compound & symmetry & system & functional & remark & result \\
\hline
barium gallium niobium oxide (Ba2GaNbO6) & Fm-3m, No. 225 & hole trapped by its own lattice distortion & r²SCAN & - & polaron self-trapping energy 0.32 eV; height of the level above the top of the valence band 1.19 eV; lattice deformation energy 0.87 eV; migration barrier 0.05 eV \\
silver cadmium indium selenide (AgCd2InSe4) & I-42m, No. 121 & hole trapped by its own lattice distortion & r2SCAN+rVV10 & no self-trapped carrier was found & polaron self-trapping energy 0.00 eV \\
scandium niobium oxide (Sc11Nb3O24) & P1, No. 1 & hole trapped by its own lattice distortion & r²SCAN & - & polaron self-trapping energy 0.62 eV; height of the level above the top of the valence band 1.82 eV; lattice deformation energy 1.20 eV \\